Calculated properties

Calculations on monoclinic Mg6SSe2Te3 (Pm, no. 6) (under biaxial strain of +1.2% in the (100) plane) with r2SCAN yield a lowest zone-center optical phonon frequency (negative if imaginary) of 42.34 cm-1, a mean clamped-ion dielectric constant of 4.626 and an isotropically averaged refractive index n(λ → ∞) of 2.151. With EAM (force field), we obtain for FeCoPd2 (P3m1) a shear modulus (VRH average) of 53.47 GPa, a Young's modulus (Voigt–Reuss–Hill average) of 145.6 GPa, an elastic modulus C11 of 261.1 GPa, an elastic modulus C12 of 161.6 GPa, an elastic modulus C13 of 117.1 GPa and an elastic modulus C33 of 266.1 GPa. Calculations on tetragonal Mo2NbZr (P4/mmm, no. 123) with r2SCAN yield an ε1 at 633 nm of -3.4 and an imaginary relative permittivity (2nk) at 633 nm of 17. With r2SCAN, we obtain for rhombohedral MgO6PtSr3 (R-3c, no. 167) a root-mean-square displacement of strontium along the c axis at 298 K of 0.076 Å, a u_rms of Sr perpendicular to c at 298 K of 0.073 Å, a root-mean-square displacement of magnesium along the c axis at 298 K of 0.069 Å, a u_rms of Mg perpendicular to c at 298 K of 0.080 Å, a root-mean-square displacement of platinum along the c axis at 298 K of 0.051 Å and a u_rms of Pt perpendicular to c at 298 K of 0.054 Å. With PBEsol, we obtain for trigonal C3Hf2Nb (P-3m1, no. 164) (ε_[0001] = +0.8%, uniaxial) (remark: without LO-TO splitting) a highest phonon wavenumber at q = 0 (without LO–TO splitting) of 641 cm-1. With r2SCAN, we obtain for orthorhombic Al2O5Zr (Cmcm, no. 63) (under biaxial strain of -0.5% in the (001) plane) an E(ε) − E(0) of 0.547 meV atom⁻¹ and a mean biaxial stress (tension positive) of -1.587 GPa. Calculations on rhombohedral Au3Bi2KRb2 (R-3m, no. 166) with PBEsol yield a θD from elastic constants of 102.9 K. Calculations on orthorhombic Ge4Li4Nd3 (Immm, no. 71) with r2SCAN yield an elastic stiffness constant C44 of 36.0 GPa, an elastic stiffness constant C55 of 52.8 GPa and an elastic stiffness constant C66 of 63.4 GPa. Calculations on the (010) surface of orthorhombic copper(I) dicyanamide (CuC2N3) (Cmcm, no. 63) (top layer N, then 2 C) with r²SCAN+rVV10 yield a specific surface energy of 0.21 J/m2. Calculations on the vacancy–Ca complex (V_Y–Ca_Y) in bixbyite yttrium sesquioxide with r2SCAN (remark: the host may rearrange around Ca_Y–v_Y(+1); the host may rearrange around v_Y(+2); a lower state of v_Y(+2) may be missing) yield a binding energy for (Ca_Y-V_Y)^{+} formed from Ca_Y^{-} + V_Y^{2+} (positive if bound) of 0.73 eV. With r2SCAN, we obtain for the vacancy–N complex (V_Sc–N_O) in cubic scandium sesquioxide (Ia-3, no. 206) an ε(4+/2+) − Ev of 0.27 eV, an ε(2+/+) − Ev of 1.48 eV, an ε(+/0) − Ev of 1.60 eV, an ε(0/3-) − Ev of 2.35 eV and an ε(3-/4-) − Ev of 2.99 eV. With r2SCAN, we obtain for cubic Co4Fe3Mn (Im-3m, no. 229) a volumetric mass density of 8.27 g/cm^3, an energy relative to the most stable decomposition products of -2 meV atom⁻¹, a crystal binding energy relative to isolated atoms of 4.75 eV per atom and a Fermi-level density of states of 0.17 per eV per atom. Calculations on rhombohedral Ge2Pb2STe3 (R3m, no. 160) with r2SCAN (remark: without LO-TO splitting) yield a highest phonon wavenumber at q = 0 (without LO–TO splitting) of 203 cm-1. With r2SCAN, we obtain for tetragonal NiRhTa2 (P4mm, no. 99) a plasma energy of 3.83 eV, a root mean square (RMS) electron velocity on the Fermi surface of 4.24 ×10⁵ m/s, a resistivity–mean free path product (ρλ) of 15.2 ×10⁻¹⁶ Ω m², a lowest Drude plasma frequency of 2.80 eV, a highest plasma frequency ωp in any direction of 4.25 eV and a ρ × λ (best axis) of 12.2 ×10⁻¹⁶ Ω m². With r2SCAN, we obtain for tetragonal Co3La4RuSi4 (P-4m2, no. 115) a mean Bader effective charge QB of La of 1.21 e, a mean Bader effective charge QB of Co of -0.51 e, a mean Bader effective charge QB of Ru of -1.21 e and a mean Bader effective charge QB of Si of -0.52 e. Calculations on tetragonal BrF4Li (I-4, no. 82) with r2SCAN yield a formation energy per atom of -1.66 eV per atom. With r²SCAN+rVV10, we obtain for monoclinic AgNpSrTe3 (P2_1/m, no. 11) a crystal binding energy relative to isolated atoms of 4.20 eV per atom, a volumetric mass density of 6.92 g/cm^3 and a spin-orbit-corrected formation energy per atom of -1.234 eV per atom. With r²SCAN+rVV10, we obtain for tetragonal Cs2KNp2S7 (I4/mmm, no. 139) a magnitude of the Np spin magnetic moment with spin-orbit coupling of 1.81 μB. With r2SCAN, we obtain for tetragonal F7KTl2Zn2 (I4/mmm, no. 139) a zinc electric field gradient (Vzz) of -1.73 ×10²¹ V/m², an EFG asymmetry parameter η at the Zn site of 0.00, an unsigned quadrupole coupling constant (QCC) of Zn of 5.09 MHz and a maximum zinc nuclear quadrupole resonance (NQR) frequency of 1.53 MHz. Calculations on monoclinic lithium bitartrate (C4H5LiO6) (P2_1, no. 4) with r²SCAN+rVV10 and r²SCAN yield an elastic stiffness constant C46 of -3.5 GPa. Calculations on La on Ca's site in Ca2Zr3O8 (C2/m) (in the growth that favours it most) with r²SCAN with HSE06 band edges (remark: further charges may be stable) yield a formation energy with the Fermi level at midgap of -1.87 eV. Calculations on triclinic PSSe3Y (P-1, no. 2) with r²SCAN+rVV10 yield an elastic stiffness constant C45 of -1.0 GPa, an elastic stiffness constant C46 of -2.7 GPa and an elastic stiffness constant C56 of 3.9 GPa. Calculations on CoSi on Ga2AsSb(110) with r²SCAN with HSE06 band edges (remark: this method failed a lab check: a barrier's change between two contacts on one III–V crystal; this method failed a lab check: a barrier's change between two nitrides or other such compounds on Si or Ge) yield a Schottky barrier height for electrons of 0.14 eV and a Schottky barrier height for holes of 0.28 eV. With G0W0 with the Bethe-Salpeter equation (from r²SCAN), we obtain for beta-Si3N4 (P63/m) a G0W0-BSE energy of the first direct exciton of 6.52 eV and a calculated exciton binding energy included in the optical gap of 0.46 eV. Calculations on rhombohedral Rb4Se8UY3 (R-3m, no. 166) with r²SCAN+rVV10 shifted to the HSE06 gap yield a refractive index in the long-wavelength limit of 2.39, a high-frequency dielectric constant of 5.73, an index of refraction at 589 nm of 2.22, a long-wavelength birefringence of 0.344, a birefringence Δn at 589 nm of 0.022 and an E_onset (direct absorption, α = 1/μm) of 1.10 eV. Calculations on the (10-10) surface of ZrPo (P63/mmc) (6.5 Å film) with BEEF-vdW (remark: doubtful) yield a DOS within ~0.2 eV of EF of 0.500 states/eV per atom. Calculations on orthorhombic PdTiZn (Ama2, no. 40) with r2SCAN yield a Bader volume averaged over Ti sites of 10.8 Å³, a Bader volume averaged over Pd sites of 19.3 Å³ and a Bader volume averaged over Zn sites of 14.5 Å³. With r2SCAN, we obtain for orthorhombic BaPd3Sn (Imma, no. 74) a shear modulus of 27 GPa and a Young's modulus of 72 GPa. With r²SCAN+rVV10 with HSE06 band edges, we obtain for a S dopant on a N site in orthorhombic Zn(NH3)CO3 (Pna2_1, no. 33) (chemical potential limit: equilibrium with host decomposition phases) a formation energy with the Fermi level at midgap of 2.83 eV. Calculations on trigonal Cl18CsFeLaZr6 (P-31c, no. 163) with r²SCAN+rVV10 yield a cesium electric field gradient (Vzz) of 3.44 ×10²¹ V/m², an EFG asymmetry parameter η at the Cs site of 0.00, an unsigned quadrupole coupling constant (QCC) of Cs of 0.285 MHz, a maximum cesium nuclear quadrupole resonance (NQR) frequency of 0.061 MHz, a lanthanum electric field gradient (Vzz) of -1.67 ×10²¹ V/m² and an EFG asymmetry parameter η at the La site of 0.00. With r²SCAN+rVV10 with HSE06 band edges, we obtain for IrO2 (110) [P4_2/mnm] on BaTiO3 (100) [P4mm] (remark: this method failed a lab check: a barrier's change between two metals on one substrate) a Schottky barrier height for electrons of 1.26 eV and a Schottky barrier height for holes of 2.02 eV. With r2SCAN, we obtain for a (111)-oriented Heusler AlCo2Zr surface (top layer Co, then Al and, on the other side, top layer Zr, then Co) a surface energy averaged over both terminations of 2.50 J/m2 and a half the trace of the mean surface stress tensor (tensile positive) of 3.1 N/m.